SrTa2N4 (Cmcm, #63), n-type carriers / r2SCAN + SOC (remark: The undoped crystal's own electrons and holes change the coefficient by 10 μV/K or more up to 10¹⁸ per cm³ at 600 K and up to 10¹⁹ at 900 K, and the second set's often at heavier doping and lower temperature too. Those values hang on the gap, and on giving electrons and holes the same relaxation time. r2SCAN usually makes a gap too narrow. HSE06 gives these bands a gap of 1.15 eV) / max. power factor/τ (T = 300 K): 3.6 ×10¹⁰ W/(m K² s) / max. power factor/τ (T = 600 K): 9.7 ×10¹⁰ W/(m K² s) / max. power factor/τ (T = 900 K): 18 ×10¹⁰ W/(m K² s)
ordered CuAlTe0.5S1.5 (C2, #5), for T = 600 K / r2SCAN / 100 × F_cubic/F_harmonic at classical thermal displacements: 29 / four-phonon percentage of the total scattering rate of heat-carrying phonons: 22 / coherences' conductivity κC as a percentage of total lattice thermal conductivity: 7
CaPaCl6 (R-3, #148) / r2SCAN+rVV10 / average Ca Bader charge: 1.62 e / average Pa Bader charge: 2.52 e / average Cl Bader charge: -0.69 e
LaY3Cr4O12 (Pm, #6) / r2SCAN+U / elastic shear modulus: 102 GPa / modulus of elasticity: 263 GPa / Poisson's ratio ν: 0.28 / crystal density: 5.97 g/cm^3 / bulk modulus (K): 200 GPa / elastic anisotropy index Aᵁ: 0.14
AgPd2Te4 (P2/m) / r2SCAN+rVV10 / density of states at the Fermi energy including spin-orbit interaction: 0.42 per eV per atom
CaRhCu4 (F-43m, #216) / r2SCAN / second-order elastic constant C11: 181 GPa / second-order elastic constant C12: 94.3 GPa / second-order elastic constant C44: 53.4 GPa
C15H8ClFO2 (P-1, #2) / r2SCAN+rVV10 / number of electrons in occupied 2p states per C atom: 2.7 / barycentre of the filled part of the C 2p band referenced to the valence band edge Ev: -5.02 eV / number of electrons in occupied 1s states per H atom: 0.7 / barycentre of the filled part of the H 1s band referenced to the valence band edge Ev: -5.84 eV / number of electrons in occupied 2p states per O atom: 4.5 / barycentre of the filled part of the O 2p band referenced to the valence band edge Ev: -4.31 eV
Sb4TeS2 (R-3m, #166) / r2SCAN+rVV10 / formation energy: -0.10 eV/atom
CaAu6Sn2 (P4/mmm, #123) / r2SCAN / density of states at the Fermi energy including spin-orbit interaction: 0.30 per eV per atom
Fd-3m MgSc2S4(110) on F-43m AlSb(110) / r2SCAN+rVV10 / work of separation: 0.744 J/m2 / minimum atom–atom distance between film and substrate: 2.27 angstrom / interfacial dipole energy: -0.717 eV
C20H15NS (P2_1, #4) / r2SCAN+rVV10 / zz component of the N electric-field-gradient tensor in its principal axis system: -5.82 ×10²¹ V/m² / EFG asymmetry parameter η at the N site: 0.09 / size of the N NMR quadrupolar coupling CQ: 2.87 MHz / frequency of the uppermost N NQR line: 2.22 MHz / zz component of the S electric-field-gradient tensor in its principal axis system: 16.3 ×10²¹ V/m² / EFG asymmetry parameter η at the S site: 0.54
TiGeSe4O12 (P-1) / HSE06 / calculated minimum direct band gap: 4.549 eV